First-principles data

r2SCAN gives HfCo3 (space group Pm-3m) a total spin moment of 2.8 μB/formula unit. PBEsol predicts that orthorhombic CeTaC$_{2}$ (space group Pnma) has a magnetic moment per formula unit of 0.00 μB. r2SCAN gives monoclinic Y$_{2}$Sc$_{2}$ZrP$_{3}$ (space group P2$_{1}$/c) (remark: the magnetic order is undecided) a total magnetic moment of 0.42 μB per formula unit. revPBE gives cubic LaScFe$_{4}$ (space group F$\bar{4}$3m) (remark: another spin order may be lower) a magnetic moment of 7.01 μB/formula unit. r2SCAN predicts that trigonal Lu$_{2}$In$_{4}$O$_{9}$ (space group P$\bar{3}$c1) has a magnetic moment of 0.00 μB per formula unit. r2SCAN+U predicts that orthorhombic NiZrO$_{3}$ (space group Cmcm) has a magnetic moment of 0.00 μB/formula unit. r2SCAN+rVV10 gives orthorhombic CuBS$_{2}$ (space group Pmc2$_{1}$) a net moment per formula unit of 0.00 μB. r2SCAN gives PbVB3O7 (space group Cmme) a total magnetic moment of 0.00 μB per formula unit. r2SCAN predicts that La5Sb4S (space group R-3m) has a total magnetic moment of 0.00 μB per formula unit. LAK gives hexagonal NiAg$_{9}$ (space group P$\bar{6}$m2) (remark: another spin order may be lower) a total spin moment per formula unit of 0.56 μB. r2SCAN predicts that CrCo5Al4 (space group P4/mmm) has a net magnetic moment per formula unit of 3.69 μB. WC gives rhombohedral RhFe$_{4}$ (space group R$\bar{3}$m) a magnetic moment of 9.97 μB per formula unit. PBEsol gives orthorhombic MnFeNiO$_{4}$ (space group Imma) a magnetic moment per formula unit of 1.00 μB. r2SCAN+U predicts that monoclinic Sr$_{3}$CuMnO$_{6}$ (space group C2/c) has a total magnetic moment of 0.00 μB per formula unit. PBE gives La9Mn8Fe2As10 (space group Immm) (remark: another spin order may be lower) a magnetic moment of 27.93 μB per formula unit. RS-DDH gives tetragonal Rb$_{2}$MnF$_{5}$Br (space group I4mm) (remark: another spin order may be lower) a net moment per formula unit of 3.00 μB.